First-principles data

## MnCsSbSe₃ [Cmc2₁, orthorhombic]
r2SCAN+rVV10 results
abs(m_spin) on Mn (SOC): 4.20 μB

## Pt₂Mg₃Y [Pmc2₁, orthorhombic]
r2SCAN results
Drude plasma energy ħΩ_p: 4.18 eV
rms electron group velocity at E_F: 5.35 ×10⁵ m/s
ρλ: 17.0 ×10⁻¹⁶ Ω m²
minimum plasma frequency: 3.34 eV
plasma frequency along the direction where it is highest: 4.91 eV
ρλ product along the best axis: 11.6 ×10⁻¹⁶ Ω m²